Computed values

r²SCAN+U predicts that CsTiVF6 [Imma] has an a-axis hole effective mass of 2.3 m₀, a hole effective mass along the c axis of 15 m₀ and an effective mass of holes in the b direction of 28 m₀. r²SCAN+rVV10 predicts that CsCu2I3 [Cmcm, orthorhombic] has an a-axis hole effective mass of 1.1 m₀, a hole effective mass along the c axis of 1.6 m₀ and an effective mass of holes in the b direction of 1.8 m₀. r2SCAN predicts that AcPdTeO6 [P-31c, trigonal] has an effective hole mass parallel to the ab plane of 18 m₀ and a hole effective mass along the c axis of 9.1 m₀. r²SCAN+rVV10 gives CdB3O3(OH)5·H2O [P-1, triclinic] a hole effective mass at 3° from the b axis of 10 m₀, an effective mass of holes in a direction inclined at 11° to [10−1] of 19 m₀ and an effective mass of holes in a direction inclined at 27° to [101] of 44 m₀. r²SCAN+rVV10 gives C6H5N2O6Rb [P21/c, monoclinic] a mh* (2° from c) of 14 m₀ and an effective mass of holes in the b direction of 48 m₀. r²SCAN+rVV10 gives Tl5CmS4 [C2/m, monoclinic] a m* of holes at 14° from the normal to (001) of 0.30 m₀, an effective mass of holes in the b direction of 0.36 m₀ and an effective hole mass along a direction 14° from the a axis of 1.4 m₀. r2SCAN predicts that Sr2Cu3O5 [Cmmm, orthorhombic] has an a-axis hole effective mass of 0.33 m₀ and an effective mass of holes in the b direction of 0.87 m₀. r²SCAN+rVV10 predicts that HgB2F6 [C2/c, monoclinic] has a hole effective mass along the c axis of 4.4 m₀, an effective mass of holes in the b direction of 11 m₀ and an effective mass of holes normal to the (100) plane of 24 m₀. r2SCAN predicts that Li2CaPbCl6 [R3, rhombohedral] has an effective hole mass parallel to the ab plane of 3.2 m₀ and a hole effective mass along the c axis of 26 m₀. r²SCAN+rVV10 predicts that MgCdPo2 [R3m, rhombohedral] has an effective hole mass parallel to the ab plane of 0.48 m₀ and a hole effective mass along the c axis of 1.6 m₀. r²SCAN+rVV10 gives Li2NbBr6 [R-3] an effective hole mass parallel to the ab plane of 3.0 m₀ and a hole effective mass along the c axis of 6.2 m₀. r2SCAN predicts that CdTeO4 (cadmium tellurate) [P2/c, monoclinic] has a hole effective mass along the c axis of 1.7 m₀, an effective mass of holes normal to the (100) plane of 2.2 m₀ and an effective mass of holes in the b direction of 3.2 m₀. r²SCAN+rVV10 gives C12H14O2S [P-1, triclinic] an effective hole mass along a direction 2° from the a axis of 3.5 m₀, a hole effective mass at 16° from the normal to the ac plane of 5.8 m₀ and a m* of holes at 2° from the normal to (001) of 46 m₀. r2SCAN predicts that LiMgAlH6 [P321, trigonal] has an effective hole mass parallel to the ab plane of 2.0 m₀ and a hole effective mass along the c axis of 1.2 m₀. r²SCAN+rVV10 predicts that C2H12GaN2O11P3 [Cc] has a hole effective mass along the c axis of 4.8 m₀. r²SCAN+rVV10 gives CsSb2Br7 [P-1, triclinic] an effective mass of holes in a direction inclined at 16° to [1−10] of 2.1 m₀, an effective mass of holes in a direction inclined at 16° to [11−1] of 4.8 m₀ and a mh* (17° from c) of 8.8 m₀. r2SCAN gives MgNb2Co3Bi3 [Cc, monoclinic] a mh* (7° from c) of 1.6 m₀, an effective mass of holes in the b direction of 8.2 m₀ and a hole effective mass at 7° from the normal to the bc plane of 10 m₀. r2SCAN predicts that Sc6RhO12 [R-3, rhombohedral] has an effective hole mass parallel to the ab plane of 5.5 m₀ and a hole effective mass along the c axis of 4.4 m₀. r²SCAN+rVV10 gives C16H16FN3O4 [P-1, triclinic] an a-axis hole effective mass of 3.4 m₀ and a hole effective mass at 8° from the normal to the ac plane of 16 m₀. r²SCAN+rVV10 predicts that Fr6SnCl8 [R-3, rhombohedral] has an effective hole mass parallel to the ab plane of 19 m₀ and a hole effective mass along the c axis of 41 m₀. r2SCAN predicts that KRuO3 [R-3, rhombohedral] has an effective hole mass parallel to the ab plane of 1.1 m₀. r²SCAN+U predicts that SrCaMnF6 [P312, trigonal] has an effective hole mass parallel to the ab plane of 20 m₀ and a hole effective mass along the c axis of 9.4 m₀. r2SCAN gives CaCu2O3 [Cmmm, orthorhombic] an a-axis hole effective mass of 0.57 m₀ and an effective mass of holes in the b direction of 1.4 m₀. r²SCAN+rVV10 gives Rb3PaSn2S6 [C2/m, monoclinic] an a-axis hole effective mass of 0.58 m₀ and an effective mass of holes in the b direction of 0.63 m₀.